r²SCAN predicts that AlCdGd3S7 (P6_3, hexagonal) has a one-dimensional rms displacement of Gd atoms at 298 K of 0.095 Å, a one-dimensional rms displacement of Cd atoms at 298 K of 0.099 Å, a one-dimensional rms displacement of Al atoms at 298 K of 0.090 Å and a one-dimensional rms displacement of S atoms at 298 K of 0.092 Å.
HSE gives Ca2PI (R-3m) a magnetic moment per atom of 0.00 μB per atom.